| Compound | Space group | Case | Theory | Remark | Result | experiment |
|---|---|---|---|---|---|---|
| BaNiZn | P-6m2 | - | PBEsol+DMFT | - | Sommerfeld coefficient γ 3.855 mJ/(mol K²) | - |
| La5Au2Zn | I4/mcm | - | r2SCAN | - | convex hull distance ΔE_hull 44 meV atom⁻¹; cohesive energy Ec 4.01 eV/atom; electronic density of states at the Fermi level N(EF) 0.99 per eV per atom; γ_band 18.72 mJ/(mol K²); density 8.13 g/cm^3; SOC-corrected formation energy -0.531 eV/atom | - |
| YRu2Ge2 | I4/mmm | - | r2SCAN | - | convex hull distance ΔE_hull 0.0 meV atom⁻¹; cohesive energy Ec 5.60 eV/atom; electronic density of states at the Fermi level N(EF) 0.44 per eV per atom; γ_band 5.15 mJ/(mol K²); density 8.21 g/cm^3 | - |
| tetragonal YbIr2Si2 | I4/mmm, No. 139 | - | r2SCAN | - | convex hull distance ΔE_hull 0.0 meV atom⁻¹; cohesive energy Ec 6.23 eV/atom; electronic density of states at the Fermi level N(EF) 0.62 per eV per atom; γ_band 7.25 mJ/(mol K²); density 12.47 g/cm^3; SOC-corrected formation energy -1.098 eV/atom | - |
| tetragonal Ta4WMo5 | P4/mmm, No. 123 | - | r2SCAN | - | convex hull distance ΔE_hull 13 meV atom⁻¹; cohesive energy Ec 6.97 eV/atom; electronic density of states at the Fermi level N(EF) 0.47 per eV per atom; γ_band 11.0 mJ/(mol K²); density 14 g/cm^3; SOC-corrected formation energy -0.184 eV/atom | - |
| rhombohedral PbReO3F3 | R3, No. 146 | - | a learned potential, harmonic, at constant volume, on a structure that the potential relaxed and DFT didn't | - | MLIP harmonic CV(298 K) 157.6 J/(mol K) | - |
| tetragonal Ti2NiAg | P4/mmm, No. 123 | - | PBEsol+DMFT | - | Sommerfeld coefficient γ 14.100 mJ/(mol K²) | - |
| Sc2RhAl | P4/mmm | - | r2SCAN | - | convex hull distance ΔE_hull 30 meV atom⁻¹; cohesive energy Ec 5.04 eV/atom; electronic density of states at the Fermi level N(EF) 0.55 per eV per atom; γ_band 5.20 mJ/(mol K²); density 5.08 g/cm^3 | - |
| Fe2NiPtGe8 | Immm | - | PBEsol+DMFT | - | Sommerfeld coefficient γ 45.61 mJ/(mol K²) | - |
| orthorhombic barium disilicate (BaSi2O5) | Pnma, No. 62 | - | r2SCAN | - | isochoric heat capacity CV at T = 50 K 28.8 J/(mol K); isochoric heat capacity CV at T = 100 K 60.8 J/(mol K); isochoric heat capacity CV at T = 200 K 104.8 J/(mol K); isochoric heat capacity CV at T = 298 K 132.0 J/(mol K); isochoric heat capacity CV at T = 600 K 172.8 J/(mol K); isochoric heat capacity CV at T = 1000 K 188.8 J/(mol K) | heat capacity = 134.2 J/(mol K) (298 K) |
| body-centered cubic molybdenum (Mo) | - | - | r2SCAN | - | isochoric heat capacity CV at T = 50 K 3.8 J/(mol K); isochoric heat capacity CV at T = 100 K 13.7 J/(mol K); isochoric heat capacity CV at T = 200 K 21.2 J/(mol K); isochoric heat capacity CV at T = 298 K 23.1 J/(mol K); isochoric heat capacity CV at T = 600 K 24.5 J/(mol K); isochoric heat capacity CV at T = 1000 K 24.8 J/(mol K) | heat capacity = 23.7 J/(mol K) (298 K) |
| WMnFeAl | F-43m | - | PBEsol+DMFT | - | Sommerfeld coefficient γ 1.480 mJ/(mol K²) | - |
| tetragonal LaIrPdSn2 | P4/nmm, No. 129 | - | r2SCAN | - | convex hull distance ΔE_hull 29 meV atom⁻¹; cohesive energy Ec 5.10 eV/atom; electronic density of states at the Fermi level N(EF) 0.45 per eV per atom; γ_band 5.35 mJ/(mol K²); density 10.1 g/cm^3; SOC-corrected formation energy -0.753 eV/atom | - |
| monoclinic CuZnCoF6 | C2/c, No. 15 | - | r2SCAN+U | - | isochoric heat capacity CV at T = 50 K 32.4 J/(mol K); isochoric heat capacity CV at T = 100 K 92.7 J/(mol K); isochoric heat capacity CV at T = 200 K 164.7 J/(mol K); isochoric heat capacity CV at T = 298 K 192.6 J/(mol K); isochoric heat capacity CV at T = 600 K 216.0 J/(mol K); isochoric heat capacity CV at T = 1000 K 221.4 J/(mol K) | - |
| rhombohedral Ag3Bi3MnSe8 | R-3m, No. 166 | - | r2SCAN+rVV10 | - | phonon entropy at 50 K 132 J/(mol K); phonon entropy at 100 K 310 J/(mol K); phonon entropy at 200 K 543 J/(mol K); phonon entropy at 298 K 687 J/(mol K); phonon entropy at 600 K 945 J/(mol K); phonon entropy at 1000 K 1136 J/(mol K) | - |
| Co2RhGa4 | I4/mmm | - | r2SCAN | - | convex hull distance ΔE_hull 64 meV atom⁻¹; cohesive energy Ec 4.05 eV/atom; electronic density of states at the Fermi level N(EF) 0.37 per eV per atom; γ_band 6.02 mJ/(mol K²); density 8.58 g/cm^3 | - |
| orthorhombic Er2Y5Pd2Te2 | Imm2, No. 44 | - | r2SCAN | - | isochoric heat capacity CV at T = 50 K 138 J/(mol K); isochoric heat capacity CV at T = 100 K 224 J/(mol K); isochoric heat capacity CV at T = 200 K 261 J/(mol K); isochoric heat capacity CV at T = 298 K 268 J/(mol K); isochoric heat capacity CV at T = 600 K 273 J/(mol K); isochoric heat capacity CV at T = 1000 K 274 J/(mol K) | - |
| CuRhO3 | Cmmm | - | r2SCAN | - | convex hull distance ΔE_hull 46 meV atom⁻¹; cohesive energy Ec 4.41 eV/atom; electronic density of states at the Fermi level N(EF) 0.60 per eV per atom; γ_band 7.05 mJ/(mol K²); density 6.87 g/cm^3 | - |
| hexagonal LiIrMo3O8 | P63mc, No. 186 | - | r2SCAN+U, harmonic | - | ω_upper/ω_lower of the lowest-lying phonon gap (r2SCAN+U, 1 if none) 1.17; phonon zero-point energy EZP from r2SCAN with a Hubbard U correction 78.7 meV atom⁻¹; S_vib (298 K, r2SCAN+U) 190 J/(mol K) | - |
| rhombohedral CoPt2Al4 | R-3m, No. 166 | (0001) surface, t_film = 6.8 Å | PBEsol+DMFT | - | Sommerfeld coefficient γ 5.215 mJ/(mol K²) | - |
| tetragonal Rh2TaSi | I4/mmm, No. 139 | - | r2SCAN | - | convex hull distance ΔE_hull 159 meV atom⁻¹; cohesive energy Ec 6.53 eV/atom; electronic density of states at the Fermi level N(EF) 0.57 per eV per atom; γ_band 5.40 mJ/(mol K²); density 12.07 g/cm^3; SOC-corrected formation energy -0.654 eV/atom | - |
| trigonal BiMgTeO6 | P-31c, No. 163 | - | r2SCAN | - | convex hull distance ΔE_hull 57 meV atom⁻¹; cohesive energy Ec 4.11 eV/atom; electronic density of states at the Fermi level N(EF) 0.25 per eV per atom; γ_band 5.31 mJ/(mol K²); density 6.83 g/cm^3; SOC-corrected formation energy -1.454 eV/atom | - |
| amorphous Ti0.69Nb0.2Si0.06La0.05O2.075 | - | - | r2SCAN+rVV10 | a learned potential made the glass | S_vib at T = 300 K 2.14 k_B per atom; ZPE 75.0 meV atom⁻¹ | - |
| Ca2Au5Ga3 | P-4m2 | - | r2SCAN | - | convex hull distance ΔE_hull 78 meV atom⁻¹; cohesive energy Ec 3.51 eV/atom; electronic density of states at the Fermi level N(EF) 0.32 per eV per atom; γ_band 7.7 mJ/(mol K²); density 10.34 g/cm^3; SOC-corrected formation energy -0.538 eV/atom | - |
| hexagonal PtNi7 | P-6m2, No. 187 | - | PBEsol+DMFT | - | Sommerfeld coefficient γ 137.92 mJ/(mol K²) | - |
| triclinic Lu4Zr3O12 | P-1, No. 2 | - | r2SCAN | - | isochoric heat capacity CV at T = 50 K 61 J/(mol K); isochoric heat capacity CV at T = 100 K 156 J/(mol K); isochoric heat capacity CV at T = 200 K 298 J/(mol K); isochoric heat capacity CV at T = 298 K 370 J/(mol K); isochoric heat capacity CV at T = 600 K 443 J/(mol K); isochoric heat capacity CV at T = 1000 K 462 J/(mol K) | - |
| cubic MgZrCo2 | Fm-3m, No. 225 | - | PBEsol+DMFT | - | Sommerfeld coefficient γ 4.180 mJ/(mol K²) | - |
| monoclinic Ca2Pt2Ge | C2/c, No. 15 | - | r2SCAN | - | isochoric heat capacity CV at T = 50 K 47.0 J/(mol K); isochoric heat capacity CV at T = 100 K 90.0 J/(mol K); isochoric heat capacity CV at T = 200 K 114.0 J/(mol K); isochoric heat capacity CV at T = 298 K 119.5 J/(mol K); isochoric heat capacity CV at T = 600 K 123.5 J/(mol K); isochoric heat capacity CV at T = 1000 K 124.5 J/(mol K) | - |
| hexagonal Sc5Te3 | P63/mcm, No. 193 | - | r2SCAN | - | convex hull distance ΔE_hull 110 meV atom⁻¹; cohesive energy Ec 4.29 eV/atom; electronic density of states at the Fermi level N(EF) 0.55 per eV per atom; γ_band 10.40 mJ/(mol K²); density 5.54 g/cm^3; SOC-corrected formation energy -0.910 eV/atom | - |
| rhombohedral BaPt2In | R-3m, No. 166 | - | r2SCAN | - | convex hull distance ΔE_hull 27 meV atom⁻¹; cohesive energy Ec 4.74 eV/atom; electronic density of states at the Fermi level N(EF) 0.37 per eV per atom; γ_band 3.52 mJ/(mol K²); density 10.29 g/cm^3; SOC-corrected formation energy -0.749 eV/atom | - |
| Pd7Sn | Fm-3m | - | PBEsol+DMFT | - | Sommerfeld coefficient γ 17.064 mJ/(mol K²) | - |
| cubic chromium monocarbide (CrC) | Fm-3m, No. 225 | biaxial ε∥ = -1.6%, (110) plane | PBEsol+DMFT | - | Sommerfeld coefficient γ 9.584 mJ/(mol K²) | - |